Simulation summary

formula, symmetry, case, functional, result
NbSeSBr₂, C2/m, "sheet, 1 layer", r²SCAN, VBM depth below vacuum 5.82 eV
Ca3Cd2Hg, P-3m1, -, PET-OMAD-S (machine-learned potential), VRH shear modulus G 20.39 GPa; isotropic Young's modulus in the Voigt–Reuss–Hill (VRH) scheme 51.69 GPa; Γ-point frequency of the computational cell's topmost phonon branch 176.2 cm⁻¹; mixing enthalpy with respect to Pm3̄m CaHg and Pm3̄m CaCd 1.265 meV per atom; Voigt-Reuss-Hill Poisson ratio ν_VRH 0.268; polycrystalline longitudinal sound velocity 3.348 km/s
VMnRh₂, Fm3̄m, "double counting: fixed, kelvin: 600", PBEsol+DMFT at 600 K with a fixed double counting, "smaller of the magnetic-ion shares of the valence and conduction band edge states in DMFT, taken as 0 when no gap exists or a wide band sets it 0.0 %"
Sc4CuAu3, Im-3m, -, r²SCAN, enthalpy of formation -0.73 eV/atom
Mn₂B₆O₁₁, P4bm, -, r2SCAN+U, enthalpy of formation -2.44 eV/atom
YScB₄, Pmmm, -, LDA, calculated Eg 0.00 eV
face-centered cubic Al, -, -, MS2, density of states N(E) averaged over approximately EF ± 0.2 eV 0.385 states/eV per atom; average band velocity magnitude at EF 15.07 10⁵ m/s
AgCdF₅, C2/c, -, r²SCAN, mass density 4.87 g/cm^3; E_coh per atom 2.87 eV/atom